We ran vdW-DF-cx on TaSnSbO₆ (C2) (remark: doubtful: it includes the strain energy of another functional's geometry) and found that its energy of mixing from SnSb2O6 and SnTa2O6 in the C2/c structure is -7.383 meV/atom.